DFT results

When Y2NiPdC in P4/mmm is calculated with DFT (r2SCAN), the real part of the dielectric function at 633 nm is -0.61 and the imaginary relative permittivity (2nk) at 633 nm is 16. When Br on O's site in Y3O4Br in Cmcm (site 4c at 0 0.57 0.25) is calculated with r2SCAN with HSE06 band edges (remark: further charges may be stable), the E_ZPL (hole capture, initial charge 0) is 4.82 eV, the Franck–Condon relaxation energy on hole trapping by the 0 charge state is 1.28 eV, the mean energy of the phonons coupled to hole capture by a centre of charge 0 is 33 meV, the lower bound on the Huang–Rhys factor S for hole capture in charge state 0 is 38.7, the classical barrier ΔEb for non-radiative hole capture in the 0 charge state is 2.44 eV and the luminescence band maximum for radiative capture of a hole by the defect with charge 0 is 3.54 eV. When rhombohedral PaAc2KSe6 in R3 is calculated with r2SCAN+rVV10, the enthalpy of formation is -1.91 eV atom⁻¹. We ran rev-vdW-DF2 on rhombohedral Sb3Se4 in R-3m (under uniaxial strain of -1.2% in the [11-20] direction) and found that its theoretical VBM–CBM gap is 0.00 eV. We ran vdW-DF2 on trigonal V4SeTe7 in P3m1 (at the lattice parameters of Mo4SeTe7) and found that its density of states within about 0.4 eV of the Fermi energy is 0.451 states/eV per atom, its spin polarisation in the vicinity of the Fermi level is 52.41 % and its maximum spin magnetic moment on a single atom is 1.366 μB. We ran DFT (r2SCAN) on orthorhombic Ru5MoZr6 in Cmmm and found that its plasma frequency ωp is 4.96 eV, its rms Fermi velocity ⟨v_F²⟩^(1/2) is 6.53 ×10⁵ m/s, its product of resistivity and mean free path is 14.0 ×10⁻¹⁶ Ω m², its ωp,min is 4.67 eV, its Drude plasma energy (maximum over directions) is 5.22 eV and its product of resistivity and electron mean free path along the most favourable axis is 13.0 ×10⁻¹⁶ Ω m². When rhombohedral Cr3Na3GeO8 in R-3m is calculated with r2SCAN+U shifted to the HSE06 gap, the refractive index extrapolated to infinite wavelength is 1.88, the clamped-ion dielectric permittivity ε(∞) is 3.55, the n(589 nm) is 1.92, the long-wavelength birefringence is 0.160, the refractive-index anisotropy at 589 nm is 0.175 and the Abbe number is 37. We ran r2SCAN with HSE06 band edges on the SiGe (110)–VPt interface (remark: this method failed its lab check) and found that its n-type Schottky barrier height is 0.80 eV and its p-type Schottky barrier height is 0.23 eV. When Ca3RuGa3Ge2 in P-62m is calculated with DFT (r2SCAN), the Ru quadrupolar coupling constant CQ (absolute value) is 129 MHz, the frequency of the uppermost Ru NQR line is 38.8 MHz, the principal EFG component Vzz at the Ga site is -6.60 ×10²¹ V/m², the (Vxx − Vyy)/Vzz at the Ga site is 0.30, the Ga quadrupolar coupling constant CQ (absolute value) is 27.3 MHz and the frequency of the uppermost Ga NQR line is 13.9 MHz. We ran DFT (r2SCAN) on monoclinic ReK4O4 in C2/m and found that its Re-site μ_spin magnitude (incl. SOC) is 0.37 μB. We ran DFT (r2SCAN) on tetragonal InPd14Nb in P4/mmm and found that its mean interband ε″ (800–2500 nm) is 55. When monoclinic Am5CeN6 in C2/m is calculated with DFT (r2SCAN), the theoretical VBM–CBM gap is 0.00 eV. When K3Cr2P3S12 in P21/c is calculated with PBE+D3 (remark: it relaxed far from the starting structure), the theoretical VBM–CBM gap is 1.66 eV. We ran N12 on triclinic PtPdY3La2 in P-1 (ε_biax = +1.5% in the (001) plane, all other strains zero) and found that its density of states within about 0.4 eV of the Fermi energy is 1.412 states/eV per atom. When monoclinic GeSbP in Pm is calculated with r2SCAN+rVV10, the phonon cutoff frequency is 376 cm-1, the highest long-wavelength LO phonon frequency ωLO is 376 cm-1, the average phonon frequency ⟨ω⟩ is 189 cm-1, the Debye characteristic temperature from the first moment of the phonon spectrum is 362 K, the width of the largest phonon bandgap is 67 cm-1 and the zero-point vibrational energy is 35.1 meV per atom. We ran DFT (r2SCAN) on Y on ZnS(001) and found that its interface energy is -2.96 J m⁻². When a SnS/PtS2 van der Waals heterostructure is calculated with r2SCAN+rVV10 with HSE06 band edges (remark: this method failed a lab check: barrier for holes), the Ev(PtS2) - Ev(SnS) is -1.42 eV. When a Ca atom occupying an Al lattice site (CaAl) in rhombohedral Al2MgSe2S2 in R-3m is calculated with the study of a defect in DD-RSH-CAM (with r2SCAN+rVV10's lattice and size correction), the EC − ED (DD-RSH-CAM) is 2.77 eV, the EA − E_VBM of the defect (DD-RSH-CAM) is 1.22 eV and the DD-RSH-CAM energy separation between the deepest defect level and the nearer of the VBM and CBM is 1.22 eV. We ran DFT (r2SCAN) on rhombohedral Cu2RhSr in R3m and found that its average atomic basin volume of strontium from Bader analysis is 20.7 Å^3, its average atomic basin volume of rhodium from Bader analysis is 24.4 Å^3 and its average atomic basin volume of copper from Bader analysis is 18.0 Å^3. We ran r2SCAN+rVV10 with HSE06 band edges on TiO2 (100) [P42/mnm]/CrN (100) and found that its Ev(TiO2) - Ev(CrN) is -1.97 eV and its Ec(TiO2) - Ec(CrN) is -0.212 eV. When trigonal SnGeSi4 in P3m1 (at 2 GPa) is calculated with hybrid DFT (HSE06), the theoretical smallest valence-to-conduction band gap at the same k-point is 0.966 eV. When a Mg atom occupying an In lattice site (MgIn) in delafossite InAgO2 in R-3m is calculated with r2SCAN with HSE06 band edges, the (0/−) CTL above the VBM is 0.12 eV and the (0/−) CTL below the CBM is 1.50 eV. We ran MACE-MPA-0 (machine-learned potential) on orthorhombic Ni2LuLa2 in Cmmm and found that its enthalpy of formation is -0.27 eV atom⁻¹. When rhombohedral Co6W7 in R-3m is calculated with DFT (r2SCAN), the principal EFG component Vzz at the Co site is 1.65 ×10²¹ V/m², the (Vxx − Vyy)/Vzz at the Co site is 0.08, the Co quadrupolar coupling constant CQ (absolute value) is 16.7 MHz and the frequency of the uppermost Co NQR line is 3.58 MHz. We ran r2SCAN+rVV10 with HSE06 band edges on a Mg vacancy (VMg) in tetragonal Zn2CdMgSe4 in I-42m (remark: further charges may be stable) and found that its emission linewidth at 300 K for electron capture by the -1 charge state is 0.36 eV. We ran DFT (r2SCAN) on WN in Cm and found that its number of electrons in occupied 5d states per W atom is 4.2, its W 5d-band center vs. EF (occupied states) is -3.84 eV, its number of electrons in occupied 2p states per N atom is 4.1 and its N 2p-band center vs. EF (occupied states) is -5.65 eV. We ran HSE06 with spin–orbit coupling on valence-band holes in triclinic C6H12CaO14P2 in P-1 (remark: The holes are so heavy that they may hop rather than move in bands, which the calculation assumes) and found that its peak τ-scaled power factor σS²/τ at 300 K is 3.6 ×10¹⁰ W/(m K² s), its peak τ-scaled power factor σS²/τ at 600 K is 2.5 ×10¹⁰ W/(m K² s) and its peak τ-scaled power factor σS²/τ at 900 K is 1.8 ×10¹⁰ W/(m K² s). When valence-band holes in orthorhombic AgCaAsO4 in Cmcm is calculated with HSE06 with spin–orbit coupling, the S (300 K, doping 1e+18 cm⁻³) is 672 μV K⁻¹, the S (300 K, doping 1e+19 cm⁻³) is 475 μV K⁻¹, the S (300 K, doping 1e+20 cm⁻³) is 281 μV K⁻¹ and the S (300 K, doping 1e+21 cm⁻³) is 120 μV K⁻¹. We ran PET-OMAD-S+D3(BJ) (machine-learned potential) on CdCN2 in I-42d (+1.5% biaxial strain in the (100) plane) and found that its lowest zone-center optical phonon frequency (negative if imaginary) is 22.02 cm-1. We ran AM05 on tetragonal Y2NBi in P4/nmm and found that its density of states within about 0.2 eV of the Fermi energy is 0.117 states/eV per atom. When tetragonal Bi2Ca5O2 in P4/mmm (+1.2% biaxial strain parallel to (001)) is calculated with evGW0@r2SCAN, the strong-absorption onset (α = 10 μm⁻¹) is 2.766 eV, the optical reflectance for 589 nm light is 23.11 %, the n(589 nm) is 2.851, the absorption index k at 589 nm is 0.001, the n(193 nm) is 1.482 and the absorption index k at 193 nm is 2.313. When F-43m AlP(110) on P-43m Cu3NbSe4(110) is calculated with r2SCAN+rVV10, the work per unit area to separate the interface into two free surfaces is 0.93 J m⁻², the minimum distance across the interface d_min is 2.21 Å and the interface dipole is 0.53 eV.